compound & symmetry & method & result \\
\hline
K2CdSnS4 & I-4 & r²SCAN & unit cell volume 461.6 Å³; number of formula units Z 2 \\
rhombohedral MgBe3S2Te2 & R3m & r²SCAN & unit cell volume (hexagonal axes) 494.4 Å³; number of formula units Z 3 \\
triclinic HfTeO3F2 & P-1 & r²SCAN+rVV10 & unit cell volume (Z = 2) 224.7 Å³ \\
monoclinic V2CuNa2F14 & P2_1 & r²SCAN+U+rVV10 & unit cell volume 473.9 Å³; number of formula units Z 2 \\